{"compound": "Sr3WO6", "space_group": "P21/c, no. 14", "system": "lanthanum-on-strontium substitution, site at 0 0 0, multiplicity 2, Wyckoff letter a", "method": "r2SCAN with HSE06 band edges", "remark": "further charges may be stable", "unpaired electrons (charge +1)": 0.00, "unpaired electrons (charge 0)": 1}
{"compound": "Sr2ZnP2", "space_group": "Cmc21, no. 36", "system": "chromium-on-zinc substitution", "method": "r2SCAN+rVV10 with HSE06 band edges", "unpaired electrons (charge +2)": 2, "unpaired electrons (charge +1)": 3, "unpaired electrons (charge 0)": 4, "unpaired electrons (charge -1)": 5}
{"compound": "MoSeS", "space_group": "P-3m1, no. 164", "system": "nitrogen-on-sulfur substitution", "method": "r2SCAN+rVV10 with HSE06 band edges", "unpaired electrons (charge 0)": 1, "unpaired electrons (charge -1)": 0.00}
{"compound": "ZnInGaO4", "space_group": "R3m, no. 160", "system": "gold-on-indium substitution", "method": "r2SCAN with HSE06 band edges", "unpaired electrons (charge +2)": 0.00, "unpaired electrons (charge +1)": 1, "unpaired electrons (charge 0)": 0.00, "unpaired electrons (charge -1)": 1}
{"compound": "Nb2O2(SO4)3", "space_group": "Pna21, no. 33", "system": "tungsten-on-niobium substitution, site at 0.06 0.12 0, multiplicity 4, Wyckoff letter a", "method": "r2SCAN with HSE06 band edges", "unpaired electrons (charge +1)": 0.00, "unpaired electrons (charge 0)": 1}
{"compound": "triclinic La2W2O9", "system": "niobium-on-tungsten substitution, crystallographic site 2i, (x, y, z) = (0.34, 0.35, 0.8)", "method": "r2SCAN with HSE06 band edges", "unpaired electrons (charge +1)": 0.00, "unpaired electrons (charge 0)": 1, "unpaired electrons (charge -1)": 0.00}
{"compound": "MgSe2O5", "space_group": "Pbcn, no. 60", "system": "magnesium vacancy", "method": "r2SCAN with HSE06 band edges", "unpaired electrons (charge +2)": 2, "unpaired electrons (charge -1)": 1, "unpaired electrons (charge -2)": 0.00}
{"compound": "Mg3TeO6", "space_group": "R-3, no. 148", "system": "hydrogen interstitial defect", "method": "r2SCAN with HSE06 band edges", "unpaired electrons (charge +1)": 0.00, "unpaired electrons (charge 0)": 1, "unpaired electrons (charge -1)": 0.00}
{"compound": "La3CuO2S3", "space_group": "Pnma", "system": "S on O's site, site 4c at 0.23 0.25 0.99", "method": "r2SCAN with HSE06 band edges", "unpaired electrons (charge +1)": 1, "unpaired electrons (charge 0)": 0.00}
{"compound": "stannite CuZn2InS4", "space_group": "I-42m, no. 121", "system": "nitrogen-on-sulfur substitution", "method": "r2SCAN with HSE06 band edges", "remark": "further charges may be stable", "unpaired electrons (charge 0)": 1, "unpaired electrons (charge -1)": 0.00}
{"compound": "post-perovskite MgGeO3", "system": "antimony-on-germanium substitution", "method": "r2SCAN with HSE06 band edges", "remark": "further charges may be stable", "unpaired electrons (charge +1)": 0.00, "unpaired electrons (charge 0)": 1}
{"compound": "La2O2(SO4)", "space_group": "C2/c, no. 15", "system": "carbon-on-oxygen substitution, 8f lattice site located at 0.09, 0.37, 0.79", "method": "r2SCAN with HSE06 band edges", "remark": "further charges may be stable", "unpaired electrons (charge +4)": 0.00, "unpaired electrons (charge +2)": 0.00, "unpaired electrons (charge -1)": 1, "unpaired electrons (charge -2)": 0.00}